At the r²SCAN level, ZnIn2I4 [#4] shows a density of 4.70 g/cm³, an energy above competing phases of 9 meV/atom and a cohesive energy of 2.22 eV/atom.
According to r²SCAN, BaMn2Ge2O7 [Cmcm] has a volume of 15.9 Å³ per atom.